According to HSE06+BSE, AlCoNbLi [F4̄3m] (uniaxial strain ε = -2.4% along [110]) has a median optical transition energy E_med of 2.608 eV.
According to r2SCAN+D3(BJ), GaLuCl₆ [C2] has a median optical transition energy E_med of 9.508 eV.
According to mTASK, ordered Mg₀.₅Zn₀.₅GaAlO₄ [Imm2] (biaxially strained by -1.5% in the (001) plane) has a median optical transition energy E_med of 14.56 eV.
According to DFT-r2SCAN, SnMg₄Se₃Te₂ [Cm] has a median optical transition energy E_med of 4.260 eV.
According to optPBE-vdW, Sn₄HfS₄Se₆ [P3m1] has a median optical transition energy E_med of 3.898 eV.
At the DFT-r2SCAN level, ordered GeTe₀.₅S₁.₅ [C2] (uniaxial strain ε = +1% along [010]) shows a median optical transition energy E_med of 5.216 eV, a strain energy of 0.143 meV atom⁻¹ and a uniaxial stress (+ tensile, − compressive) of 0.256 GPa.
According to DFT-PBEsol, 4H-zinc sulfide has a median optical transition energy E_med of 6.157 eV.
At the DFT-PBEsol level, scheelite-type zirconium germanate shows a median optical transition energy E_med of 8.402 eV.
At the DFT-r2SCAN level, Pb₂HfSrO₆ [F4̄3m] (in the CaHfPb₂O₆ lattice) shows a median optical transition energy E_med of 7.106 eV.
At the rev-vdW-DF2 level, TiZrHfS₃Se₃ [Cm] shows a median optical transition energy E_med of 1.948 eV.
According to AK13, ordered PbZnSe₀.₅Te₁.₅ [P4̄m2] (in the Cd₂Zn₂SeTe₃ lattice) has a median optical transition energy E_med of 4.494 eV.
According to DFT-r2SCAN, ordered ZnS₀.₇₅Se₀.₂₅ [Cm] has a median optical transition energy E_med of 6.558 eV.
According to TASK, 4H-tin disulfide (P = 2 GPa) has a median optical transition energy E_med of 6.769 eV.